Simulation summary

r2SCAN+rVV10 gives Sr3Ba3Sb4As2 in P-62m an average partial charge on barium by Bader partitioning of 1.29 e, an average partial charge on strontium by Bader partitioning of 1.42 e, an average partial charge on antimony by Bader partitioning of -1.34 e and an average partial charge on arsenic by Bader partitioning of -1.38 e.
r2SCAN+rVV10 gives CdMgTe2 in P3m1 an average partial charge on magnesium by Bader partitioning of 1.62 e, an average partial charge on cadmium by Bader partitioning of 0.61 e and an average partial charge on tellurium by Bader partitioning of -1.12 e.
DFT-r2SCAN predicts that InZn2La2 in Cmmm has an average partial charge on lanthanum by Bader partitioning of 1.25 e, an average partial charge on zinc by Bader partitioning of -0.73 e and an average partial charge on indium by Bader partitioning of -1.05 e.
DFT-r2SCAN gives Rh3BiTe in Pmc21 an average partial charge on rhodium by Bader partitioning of -0.29 e, an average partial charge on bismuth by Bader partitioning of 0.59 e and an average partial charge on tellurium by Bader partitioning of 0.28 e.
r2SCAN+rVV10 gives La8P3OTe4 in R-3m an average partial charge on lanthanum by Bader partitioning of 1.56 e, an average partial charge on phosphorus by Bader partitioning of -1.90 e, an average partial charge on oxygen by Bader partitioning of -1.49 e and an average partial charge on tellurium by Bader partitioning of -1.32 e.
DFT-r2SCAN predicts that GeSiON2 in Cm has an average partial charge on germanium by Bader partitioning of 2.29 e, an average partial charge on silicon by Bader partitioning of 3.25 e, an average partial charge on oxygen by Bader partitioning of -1.50 e and an average partial charge on nitrogen by Bader partitioning of -2.02 e.
DFT-r2SCAN predicts that VNb14Ta in P4/mmm has an average partial charge on tantalum by Bader partitioning of -0.20 e, an average partial charge on niobium by Bader partitioning of 0.00 e and an average partial charge on vanadium by Bader partitioning of 0.20 e.
DFT-r2SCAN gives BaScF5 in C2/c an average partial charge on barium by Bader partitioning of 1.74 e, an average partial charge on scandium by Bader partitioning of 2.27 e and an average partial charge on fluorine by Bader partitioning of -0.80 e.